Simulation summary

hexagonal Zr10Ga3Sb3 (P-62m) by r2SCAN meta-GGA => convex hull distance ΔE_hull 23 meV/atom, cohesive energy 5.29 eV/atom, total DOS at the Fermi energy 0.47 per eV per atom, band-structure Sommerfeld coefficient γ_band 17.8 mJ/(mol K²), density 7.21 g/cm3, heat of formation with spin-orbit effects included -0.727 eV/atom
monoclinic Fe2Ni8Rh (C2/m) by r2SCAN meta-GGA => convex hull distance ΔE_hull 29 meV/atom, cohesive energy 4.80 eV/atom, total DOS at the Fermi energy 0.86 per eV per atom, band-structure Sommerfeld coefficient γ_band 22.4 mJ/(mol K²), density 9.28 g/cm3
La2CoIr3Si4 (P-4m2) by r2SCAN meta-GGA => convex hull distance ΔE_hull 0.0 meV/atom, cohesive energy 6.27 eV/atom, total DOS at the Fermi energy 0.37 per eV per atom, band-structure Sommerfeld coefficient γ_band 8.6 mJ/(mol K²), density 9.79 g/cm3, heat of formation with spin-orbit effects included -0.998 eV/atom
hexagonal V5Ge3B (P6_3/mcm) by r2SCAN meta-GGA => convex hull distance ΔE_hull 9 meV/atom, cohesive energy 5.08 eV/atom, total DOS at the Fermi energy 0.46 per eV per atom, band-structure Sommerfeld coefficient γ_band 9.72 mJ/(mol K²), density 7.01 g/cm3
triclinic Ta3WMn8 (P1) by r2SCAN meta-GGA => convex hull distance ΔE_hull 46 meV/atom, cohesive energy 4.83 eV/atom, total DOS at the Fermi energy 0.86 per eV per atom, band-structure Sommerfeld coefficient γ_band 24.5 mJ/(mol K²), density 11.62 g/cm3, heat of formation with spin-orbit effects included -0.027 eV/atom
tetragonal BaMg2PtGe (I4mm) by r2SCAN meta-GGA => convex hull distance ΔE_hull 74 meV/atom, cohesive energy 3.69 eV/atom, total DOS at the Fermi energy 0.46 per eV per atom, band-structure Sommerfeld coefficient γ_band 5.40 mJ/(mol K²), density 6.35 g/cm3, heat of formation with spin-orbit effects included -0.666 eV/atom
tetragonal Sc5Ir4Zn (P4/mmm) by r2SCAN meta-GGA => convex hull distance ΔE_hull 2 meV/atom, cohesive energy 6.01 eV/atom, total DOS at the Fermi energy 0.21 per eV per atom, band-structure Sommerfeld coefficient γ_band 5.0 mJ/(mol K²), density 10.4 g/cm3, heat of formation with spin-orbit effects included -0.982 eV/atom
LaMg4Pt2 (P42/mnm) by r2SCAN meta-GGA => convex hull distance ΔE_hull 11 meV/atom, cohesive energy 3.92 eV/atom, total DOS at the Fermi energy 0.49 per eV per atom, band-structure Sommerfeld coefficient γ_band 8.05 mJ/(mol K²), density 7.11 g/cm3, heat of formation with spin-orbit effects included -0.736 eV/atom
orthorhombic Sc2Au3Ga5 (Cmc2_1) by r2SCAN meta-GGA => convex hull distance ΔE_hull 4 meV/atom, cohesive energy 3.81 eV/atom, total DOS at the Fermi energy 0.25 per eV per atom, band-structure Sommerfeld coefficient γ_band 5.9 mJ/(mol K²), density 9.57 g/cm3, heat of formation with spin-orbit effects included -0.583 eV/atom
tetragonal HoCoGa5 (P4/mmm) by r2SCAN meta-GGA => convex hull distance ΔE_hull 0.0 meV/atom, total DOS at the Fermi energy 0.25 per eV per atom, band-structure Sommerfeld coefficient γ_band 4.13 mJ/(mol K²), density 8.11 g/cm3
monoclinic Y4Mo2Al3C3 (C2/c) by r2SCAN meta-GGA => convex hull distance ΔE_hull 76 meV/atom, cohesive energy 5.54 eV/atom, total DOS at the Fermi energy 0.46 per eV per atom, band-structure Sommerfeld coefficient γ_band 13.0 mJ/(mol K²), density 5.18 g/cm3
tetragonal Sc5Co4Ni (P4/mmm) by r2SCAN meta-GGA => convex hull distance ΔE_hull 4 meV/atom, cohesive energy 4.71 eV/atom, total DOS at the Fermi energy 0.37 per eV per atom, band-structure Sommerfeld coefficient γ_band 8.7 mJ/(mol K²), density 5.56 g/cm3